Simulation summary

WTa12O33 (C2, monoclinic), n-type carriers
functional: r²SCAN + SOC
Seebeck coefficient at 300 K and a carrier concentration of 1e+18 cm⁻³: -483 uV/K
Seebeck coefficient at 300 K and a carrier concentration of 1e+19 cm⁻³: -288 uV/K
Seebeck coefficient at 300 K and a carrier concentration of 1e+20 cm⁻³: -115 uV/K
Seebeck coefficient at 300 K and a carrier concentration of 1e+21 cm⁻³: -23 uV/K